First-principles data

amorphous ZrSiO4, B on Si's site | HSE06 (remark: this method failed its lab check; a learned potential made the glass) | σ of ε(0/-1) − E_VBM over sites 0.24 eV